According to r2SCAN+rVV10 shifted to the HSE06 gap, LaRbTeSe (R3m) has a refractive index extrapolated to infinite wavelength of 2.33, a high-frequency dielectric constant of 5.44, a 589 nm refractive index of 2.54, a long-wavelength Δn of 0.130, a double refraction for 589 nm light of 0.206 and an E_onset (direct absorption, α = 1/μm) of 2.91 eV.
At the r2SCAN+rVV10 shifted to the HSE06 gap level, HgKCsCl₄ (P2₁/m) shows a refractive index extrapolated to infinite wavelength of 1.70, a high-frequency dielectric constant of 2.89, a 589 nm refractive index of 1.73, a long-wavelength Δn of 0.034, a double refraction for 589 nm light of 0.034 and an Abbe number of 28.
According to r2SCAN+rVV10 shifted to the HSE06 gap, Sb₄SiTe₇ (P3̄m1) has a refractive index extrapolated to infinite wavelength of 6.61, a high-frequency dielectric constant of 43.7, a 589 nm refractive index of 4.26, a long-wavelength Δn of 0.628, a double refraction for 589 nm light of 0.923 and an E_onset (direct absorption, α = 1/μm) of 0.53 eV.